r²SCAN gives cubic Ra2LaRuO6 (Fm-3m, no. 225) a volume of 16 Å³ per atom.